Computed values

[r2SCAN] La-Pt compound LaPt (Cmcm): product of resistivity and electron mean free path along the least favourable axis = 16.3 ×10⁻¹⁶ Ω m²
[r²SCAN+rVV10] sodium lanthanum cadmium chloride NaLaCdCl6 (P-31c): E above hull = 74 meV atom⁻¹, cohesion energy = 3.77 eV/atom, crystal density = 3.27 g/cm^3